First-principles data

Task: estimate the r2SCAN meta-GGA result for Fe$_{9}$HfTi$_{2}$ (R$\bar{3}$m).
Answer: Hf 5d partial density of states at the Fermi level per eV per Hf atom 0.33, Ti 3d partial density of states at the Fermi level per eV per Ti atom 0.41 and Fe 3d partial density of states at the Fermi level per eV per Fe atom 0.26

Q: What does r2SCAN+rVV10 give for Cu$_{2}$MnTe$_{3}$ (P2$_{1}$/m)?
A: The Cu 3d partial density of states at the Fermi level per eV per Cu atom is 0.16, the Mn 3d partial density of states at the Fermi level per eV per Mn atom is 0.24, the Te 5s partial density of states at the Fermi level per eV per Te atom is 0.007 and the Te 5p partial density of states at the Fermi level per eV per Te atom is 0.50.

Q: What does r2SCAN meta-GGA give for Al$_{3}$Fe$_{8}$Sc (P3m1)?
A: The Sc 3d partial density of states at the Fermi level per eV per Sc atom is 0.85, the Fe 3d partial density of states at the Fermi level per eV per Fe atom is 0.71 and the Al 3p partial density of states at the Fermi level per eV per Al atom is 0.28.

Task: estimate the r2SCAN meta-GGA result for ScO (Pmmn).
Answer: Sc 3d partial density of states at the Fermi level per eV per Sc atom 0.37 and O 2p partial density of states at the Fermi level per eV per O atom 0.016